Simulation summary

Formula  Method  Remark  Vibrational thermal conductivity at 300 K [W/(m K)]
Co–Fe–B metallic glass (53 at.% Co, 21 at.% Fe and 26 at.% B)  r2SCAN meta-GGA  a learned potential made the glass; this method failed its lab check  0.92
amorphous Fe71Ta20C9  r2SCAN meta-GGA  a learned potential made the glass; this method failed its lab check  0.63
CoTa metallic glass (atomic ratio Co:Ta = 50:50)  r2SCAN meta-GGA  a learned potential made the glass; this method failed its lab check  0.52
Fe–P metallic glass (88 at.% Fe and 12 at.% P)  r2SCAN meta-GGA  a learned potential made the glass; some cells are partly ordered; this method failed its lab check  0.94
Co–Fe–Ta–Nb metallic glass (50 at.% Co, 21 at.% Fe, 17 at.% Ta and 12 at.% Nb)  r2SCAN meta-GGA  a learned potential made the glass; this method failed its lab check  0.64
Fe–Co–Zr–B metallic glass (61 at.% Fe, 19 at.% Co, 14 at.% Zr and 6 at.% B)  r2SCAN meta-GGA  a learned potential made the glass; this method failed its lab check  0.82